r2SCAN predicts that NiCo$_{2}$Zr$_{2}$ (Immm) (+1.6% (001) biaxial strain) (remark: doubtful) has a longest distance from Co to its first shell of neighbours of 2.851 Å.